Calculations on KHgI₃ (Pna2₁) with r²SCAN+rVV10 yield a gap slope with pressure of -1.6 meV/GPa, a calculated gap slope with log volume of 0.02 eV, a calculated least direct gap slope with log volume of 0.02 eV and a hydrostatic bulk modulus of 12.0 GPa.
Calculations on Sc₆O (Pnma) with DFT-r2SCAN yield a net magnetic moment of 0.00 μB/atom.